Compound, Space group, Method, Remark, Magnetic moment per atom [μ_B/atom]
Gd₂SiI₂, P3̄m1, r2SCAN, -, 0.00
Cs5Se2I, I4/mcm, r2SCAN, -, 0.00
MgTi, Pmmn, r2SCAN, -, 0.00
ThIr₂O₆, P3̄1m, r2SCAN, the magnetic order is undecided, 0.22